First-principles data

r2SCAN run on RuCoNb in C2/m finished: net magnetic moment μ = 0.0 μB/atom
r²SCAN+rVV10 run on amorphous B38Al32Si30 oxide (remark: a learned potential made the glass) finished: material density = 2.237 g/cm³, tensile modulus = 56.040 GPa, mean cation coordination number = 3.709, avg. bond length = 1.606 Å, ΔE_f = -2.845 eV per atom
r2SCAN run on ScBiO4 in I4_1md finished: formation energy from the elements = -2.1 eV per atom
r²SCAN+rVV10 run on C16H14CaN2O4 in C2/c finished: energy separation between the two highest valence bands = 0.21 eV
r2SCAN run on Sc8C4O in R-3m finished: ħω_p = 0.77 eV, rms band velocity at the Fermi level = 1.18 ×10⁵ m/s, λ × ρ_0 = 114 ×10⁻¹⁶ Ω m², minimum plasma frequency = 0.66 eV, highest plasma frequency ω_p in any direction = 0.82 eV, resistivity–mean free path product along the best axis = 103 ×10⁻¹⁶ Ω m²
r2SCAN run on BaCu(SO4)2 in P-1 (remark: without LO-TO splitting) finished: maximum zone-center phonon frequency (no LO-TO splitting) = 1166 1/cm
r2SCAN run on Mo2O3(PO4)2 in P21/m finished: E_hull = 9 meV/atom, cohesive energy per atom = 5.46 eV per atom, D_calc = 3.57 g/cm³
r²SCAN+D4 run on Sb4Si2Te3 in P-3m1 finished: decomposition energy (negative if stable) = 85 meV/atom, DOS at E_F = 0.00 per eV per atom